When V₁₂Pt₃Si (Pmmm) is calculated with r2SCAN, the product of resistivity and electron mean free path along the least favourable axis is 21.3 ×10⁻¹⁶ Ω m².
When I4/mcm Ta2Ni(211) on Cmc21 Cs2S3(110) is calculated with r2SCAN+rVV10, the shortest distance across the interface is 2.17 Å and the interface dipole is 1.00 eV.
When Sn₂TeSe (Pmc2₁) is calculated with HSE06, the calculated energy gap is 0.83 eV.
We ran r2SCAN on Cs₃SrMg₂H₉ (P3̄m1) and found that its energy above hull (E_hull) is 47 meV per atom, its cohesive energy per atom is 2.24 eV/atom and its mass per unit volume is 3.50 g/cm³.